Computed values

r2SCAN gives hexagonal Mg6IrTl2 in P-62m, hexagonal a unit cell volume of 187.7 Å³, a number of formula units Z of 1 and a volume per atom of 20.85 Å³.
HSE06 gives Ca2LaNbO6 in C2/m a unit-cell volume of 284.5 Å³ and a number of formula units Z of 2.
HSE06 predicts that tetragonal Ti2Pt2InSb in I-42d, tetragonal has a volume of the conventional unit cell (24 atoms) of 469.9 Å³.
r2SCAN gives tetragonal EuLiSF in P4/nmm, tetragonal a volume of the unit cell (Z = 2) of 136.6 Å³.
PBE predicts that vacancy-ordered double perovskite cesium tin(IV) bromide has a volume of the conventional unit cell (36 atoms) of 1420 Å³ and a volume per atom of 39.45 Å³.
PBEsol predicts that NaCl-type scandium arsenide has a cell volume (8 atoms) of 158.3 Å³.
SevenNet-0 (machine-learned potential) gives rhombohedral NaBiSTe in R3m, rhombohedral a conventional cell volume (hexagonal axes) of 346.9 Å³ and a number of formula units Z of 3.
PBEsol predicts that cubic palladium diselenide in Pa-3, cubic has a unit cell volume (Z = 4) of 232.9 Å³.